Simulation summary

[r2SCAN+rVV10] rhombohedral Bi6AtO12 (R-3, rhombohedral): mean Bader basin volume (Bi) = 18.8 Å³, mean Bader basin volume (At) = 13.3 Å³, mean Bader basin volume (O) = 14.7 Å³
[r2SCAN+rVV10] Ba3Bi2 (I-42d): mean Bader basin volume (Ba) = 33.7 Å³, mean Bader basin volume (Bi) = 61.6 Å³
[DFT (r2SCAN)] tetragonal Nb5Ti2 (I4/mmm, tetragonal): mean Bader basin volume (Ti) = 14.5 Å³, mean Bader basin volume (Nb) = 19.2 Å³
[r2SCAN+rVV10] monoclinic TiLiKTe3 (P2_1/m, monoclinic): mean Bader basin volume (K) = 22.2 Å³, mean Bader basin volume (Li) = 3.7 Å³, mean Bader basin volume (Ti) = 11.3 Å³, mean Bader basin volume (Te) = 45.3 Å³
[r2SCAN+rVV10] monoclinic CuCs2Br3 (C2/c, monoclinic): mean Bader basin volume (Cs) = 38.3 Å³, mean Bader basin volume (Cu) = 17.3 Å³, mean Bader basin volume (Br) = 39.8 Å³
[r2SCAN+rVV10] trigonal Mg2AgRb3Cl8 (P-3m1, trigonal): mean Bader basin volume (Rb) = 29.6 Å³, mean Bader basin volume (Ag) = 18.7 Å³, mean Bader basin volume (Mg) = 5.9 Å³, mean Bader basin volume (Cl) = 36.2 Å³
[DFT (r2SCAN)] tetragonal NiCo2W (I4/mmm, tetragonal): mean Bader basin volume (W) = 13.8 Å³, mean Bader basin volume (Co) = 11.0 Å³, mean Bader basin volume (Ni) = 11.0 Å³
[DFT (r2SCAN)] cubic Ir7La4Ge6 (Im-3m, cubic): mean Bader basin volume (La) = 18.6 Å³, mean Bader basin volume (Ir) = 20.8 Å³, mean Bader basin volume (Ge) = 16.5 Å³
[r2SCAN+U+rVV10] triclinic Fe2HgRbBr8 (P-1, triclinic): mean Bader basin volume (Rb) = 29.1 Å³, mean Bader basin volume (Hg) = 22.3 Å³, mean Bader basin volume (Fe) = 13.6 Å³, mean Bader basin volume (Br) = 38.4 Å³
[r2SCAN+rVV10] rhombohedral Y8Si3Te4Se (R-3m, rhombohedral): mean Bader basin volume (Y) = 16.5 Å³, mean Bader basin volume (Si) = 35.2 Å³, mean Bader basin volume (Te) = 40.3 Å³, mean Bader basin volume (Se) = 32.8 Å³
[r2SCAN+U] monoclinic CoSrLiF6 (P2_1/c, monoclinic): mean Bader basin volume (Li) = 2.9 Å³, mean Bader basin volume (Sr) = 16.7 Å³, mean Bader basin volume (Co) = 7.2 Å³, mean Bader basin volume (F) = 14.9 Å³
[r2SCAN+rVV10] monoclinic Eu2RbI5 (P2_1/c, monoclinic): mean Bader basin volume (Rb) = 29.3 Å³, mean Bader basin volume (Eu) = 22.3 Å³, mean Bader basin volume (I) = 48.0 Å³